NiC2N2SeS (space group Cm, monoclinic) was studied in vdW-DF2 (remark: another spin order may be lower), where its total magnetic moment per formula unit equals 2.00 μB.

Within r2SCAN meta-GGA, TlVO2(TeO3) (space group Pna21) is found to have a total spin moment of 0.00 μB per formula unit.

Within r²SCANh, AgF3 (space group R-3c) is found to have a net magnetic moment per formula unit of 0.00 μB.

Within r2SCAN meta-GGA, Mg2Zr5O12 (space group P1, triclinic) is found to have a total spin moment of 0.00 μB per formula unit.

Within r²SCAN+U+rVV10, NiICl4 (space group C2/c) is found to have a magnetic moment per formula unit of 1.00 μB.

PbBi3 (space group R-3m, rhombohedral) was studied in r²SCAN+rVV10, where its net magnetic moment equals 0.00 μB/formula unit.

ScNb2Pd (space group Pmma, orthorhombic) was studied in r2SCAN meta-GGA, where its total spin moment per formula unit equals 0.00 μB.

FePd2Au (space group R3m, rhombohedral) was studied in r2SCAN meta-GGA, where its net magnetic moment per formula unit equals 3.79 μB.

Within r2SCAN meta-GGA, ThPd5Cd2 (space group P4/mmm) is found to have a total magnetic moment of 0.00 μB/formula unit.

Fe3B2O6 (space group Pnnm, orthorhombic) was studied in PBE+U, where its total magnetic moment equals 0.00 μB per formula unit.

PbVO3(OH) (space group P-1) was studied in r²SCAN+rVV10, where its magnetic moment equals 0.00 μB/formula unit.

ThPtBi (space group F-43m, cubic) was studied in DFT (PBEsol), where its net moment equals 0.00 μB per formula unit.

Within DFT (PBE), LaNi3RuB4 (space group P-1) is found to have a net magnetic moment per formula unit of 0.00 μB.

Within r2SCAN meta-GGA, cesium hexafluorotantalate (space group Ia-3, cubic) is found to have a net moment per formula unit of 0.00 μB.

Within r²SCAN+rVV10, MgIn2SnN4 (space group Pmn21) is found to have a net moment per formula unit of 0.00 μB.

Within r2SCAN meta-GGA, Be4PdO5 (space group P4_2/mmc, tetragonal) is found to have a magnetic moment of 0.00 μB per formula unit.

Within r2SCAN meta-GGA, LaAg2O4 (space group C2/c, monoclinic) is found to have a net magnetic moment of 0.00 μB/formula unit.

YWSi (space group P4/nmm, tetragonal) was studied in r2SCAN meta-GGA (remark: the magnetic order is undecided), where its magnetic moment equals 0.37 μB per formula unit.

Within r2SCAN meta-GGA, Li4Co2Al5 (space group Cmcm) (remark: the magnetic order is undecided) is found to have a net moment of 0.00 μB per formula unit.

Rh3Co7 (space group Amm2, orthorhombic) was studied in DFT-LDA (remark: another spin order may be lower), where its total spin moment equals 12.83 μB/formula unit.

aluminum monoselenide (space group P6_3/mmc, hexagonal) was studied in r²SCAN+rVV10, where its magnetic moment per formula unit equals 0.00 μB.

Within r2SCAN meta-GGA, LiMgH2(BH4) (space group P-1, triclinic) is found to have a magnetic moment per formula unit of 0.00 μB.

Co4Au5 (space group I4/mmm) was studied in DFT (PBEsol) (remark: other calculations of this phase find no net moment), where its net magnetic moment equals 7.35 μB/formula unit.

Within RPBE, barium manganate(V) (space group R-3m, rhombohedral) (remark: other calculations of this phase find no net moment) is found to have a total spin moment of 4.00 μB/formula unit.

aluminum selenide (space group P3m1, trigonal) was studied in r²SCAN+rVV10, where its total magnetic moment equals 0.00 μB/formula unit.

Tl2Hg3Se4 (space group C222, orthorhombic) was studied in r²SCAN+rVV10, where its magnetic moment equals 0.00 μB per formula unit.

Cu2SiS3 (space group Imm2, orthorhombic) was studied in r²SCAN+rVV10, where its magnetic moment equals 0.00 μB/formula unit.

ScTiCoRu (space group P4mm, tetragonal) was studied in r2SCAN meta-GGA, where its total spin moment per formula unit equals 0.00 μB.

Within r2SCAN meta-GGA, Li6Pt7Al16 (space group Fm-3m, cubic) is found to have a magnetic moment per formula unit of 0.00 μB.

TlHf2N3 (space group P-3m1, trigonal) was studied in r2SCAN meta-GGA, where its total spin moment per formula unit equals 0.00 μB.

Within r2SCAN meta-GGA, AuGa3O6 (space group P21/c) is found to have a net magnetic moment of 0.00 μB per formula unit.

Within r2SCAN meta-GGA, CsNiMnF6 (space group Imma, orthorhombic) is found to have a magnetic moment of 0.00 μB/formula unit.